Simulation summary

When InMgPd2 (P4/mmm, no. 123) is calculated with r2SCAN, the interband part of Im ε(ω) at a photon energy of 0.5 eV is 8.0, the interband part of Im ε(ω) at a photon energy of 0.75 eV is 8.6, the interband part of Im ε(ω) at a photon energy of 1 eV is 6.0, the interband part of Im ε(ω) at a photon energy of 1.25 eV is 3.6, the interband part of Im ε(ω) at a photon energy of 1.5 eV is 2.6 and the interband part of Im ε(ω) at a photon energy of 2 eV is 4.3.